Calculated properties

| Crystal | Symmetry | Theory | Result |
|---|---|---|---|
| WPt5Al4 | P4/mmm, #123 | SevenNet-l3i5 (machine-learned potential) | unit cell volume (10 atoms) 147.9 Å³ |
| TiPd2Au4 | C2/m | EAM (force field) | volume of the conventional unit cell 232.5 Å³; number of atoms in the cell 14; volume per atom 16.61 Å³ |
| EuAl2GaSi | I4mm, #107 | LDA+U | volume of the unit cell 188.9 Å³; number of atoms in the cell 10 |
| FeB-type GdCu | - | r2SCAN meta-GGA | conventional cell volume 176.7 Å³; number of atoms in the cell 8 |
| Li2ZnGeTe4 | I-42m, #121 | SevenNet-l3i5 (machine-learned potential) | volume of the conventional unit cell (16 atoms) 480.9 Å³ |
| TiNi2CuAl2 | Amm2, #38 | DFT (PBEsol) | cell volume (Z = 2) 150.5 Å³; volume per atom 12.54 Å³ |
| NiPd3Si8 | Pm-3m | DFT (PBEsol) | unit-cell volume (Z = 1) 181.9 Å³ |
| La3NiIr2 | Pnma, #62 | r2SCAN meta-GGA | volume of the conventional unit cell 575.8 Å³; number of formula units Z 4 |
| Mg4In3Sn | P4/mmm | DFT (PBEsol) | unit-cell volume 179.6 Å³; number of atoms in the cell 8 |
| NiSi2 (nickel disilicide) | Fm-3m, #225 | MS0 | unit cell volume (Z = 4) 156.6 Å³ |
| SrBi2Al2O7 | R32 | r2SCAN meta-GGA | cell volume (hexagonal axes, Z = 3) 597.4 Å³; volume per atom 16.59 Å³ |
| Cu4S3O | I-42m | DFT (PBEsol) | cell volume V (16 atoms) 246.2 Å³ |
| IrPd2PtCu4As | Amm2, #38 | r²SCAN+rVV10 | conventional cell volume 247.0 Å³; number of formula units Z 2 |
| Zr4SO3H4Br4 | R3m | HSE06+D3 | conventional cell volume (hexagonal axes) 790.2 Å³; number of formula units Z 3 |
| H2HgNBr | Pmma | MACE-MPA-0+D3(BJ) (machine-learned potential) | volume of the conventional unit cell (Z = 2) 170.4 Å³ |
| GdNiAl2 | Cmcm, #63 | r2SCAN meta-GGA | volume of the unit cell (16 atoms) 288.3 Å³ |
| CaNiGe2O6 | C2/c, #15 | r²SCAN+U | cell volume V (Z = 4) 471.2 Å³ |
| Li2MgCdF6 | P4/mmm, #123 | PET-MAD-S 1.6+D3(BJ) (machine-learned potential) | cell volume V 140.6 Å³; number of atoms in the cell 10 |
| LaRuIn | P-62m, #189 | r2SCAN meta-GGA | volume of the unit cell 206.5 Å³; number of atoms in the cell 9 |
| BaAuGa3 | I4mm, #107 | r²SCAN+SOC | volume of the unit cell 225.1 Å³; number of formula units Z 2 |
| Tl3AsO4 | P63 | SevenNet-0 (machine-learned potential) | unit cell volume 383.2 Å³; number of formula units Z 2; volume per atom 23.95 Å³ |
| In2Ga2As3Sb | Fmm2, #42 | DFT (PBEsol) | unit cell volume 858.8 Å³; number of formula units Z 4 |
| Na2LiWO3Br3 | R3, #146 | DFT (PBEsol) | cell volume V (hexagonal axes, 30 atoms) 570.1 Å³ |
| LiAl3 | Cmmm, #65 | PBEsol+D3(BJ) | unit cell volume 123.5 Å³; number of formula units Z 2; volume per atom 15.44 Å³ |